DFT results

r²SCAN+rVV10 gives K2MgThTe4 [P2/m] a principal EFG component V_zz at the Mg site of 0.59 ×10²¹ V/m², a Mg quadrupolar asymmetry parameter η_Q of 0.38, an abs(C_Q) for Mg of 2.86 MHz, a highest-frequency Mg NQR line of 0.834 MHz, a principal EFG component V_zz at the Th site of -9.74 ×10²¹ V/m² and a Th quadrupolar asymmetry parameter η_Q of 0.35.